Computed values

According to DFT-HSE06, Na₂CdO₂ (P2₁/c, No. 14) has a calculated minimum vertical gap between the valence and conduction bands of 2.29 eV and a calculated band gap in the presence of spin-orbit coupling of 2.27 eV.

According to DFT-r2SCAN, a (100) slab of V₆O₁₃ (hexavanadium tridecaoxide) (C2/m, No. 12) (O-terminated, with O and V beneath) has a work function φ of 7.00 eV.

According to r2SCAN with spin–orbit coupling, holes in C6H4BrCu2N5 (Cc) (remark: The undoped crystal's own electrons and holes change the coefficient by 10 μV/K or more up to 10¹⁸ per cm³ at 900 K, and the second set's often at heavier doping and lower temperature too. Those values hang on the gap, and on giving electrons and holes the same relaxation time. r2SCAN usually makes a gap too narrow) has a thermoelectric power at 600 K and a carrier density of 1e+18 cm⁻³ of 741 uV/K, a thermoelectric power at 600 K and a carrier density of 1e+19 cm⁻³ of 542 uV/K, a thermoelectric power at 600 K and a carrier density of 1e+20 cm⁻³ of 344 uV/K and a thermoelectric power at 600 K and a carrier density of 1e+21 cm⁻³ of 150 uV/K.

At the DFT-r2SCAN level, BaCuAl₂ (R3m, No. 160) shows a wavelength of the dip in reflectivity of 430 nm and a reflectance at the dip minimum of 43 %.